Calculated properties

DFT (r2SCAN) gives Cu3AsSe3S in Cm (remark: without LO-TO splitting) a highest phonon wavenumber at q = 0 (without LO–TO splitting) of 295 cm-1.